First-principles data

With r2SCAN+U, we obtain for Sr6Ni5O15 (P321, trigonal) (remark: the magnetic order is undecided) a largest atomic magnetic moment of 1.69 μB, a J_s of 0.07 T and a min(E_non-FM) − E_FM of 0.0 meV per magnetic atom.

Calculations on Ba4CaSb3O12 (Im-3m, cubic) with DFT-r2SCAN yield a N(E_F) of 0.10 per eV per atom.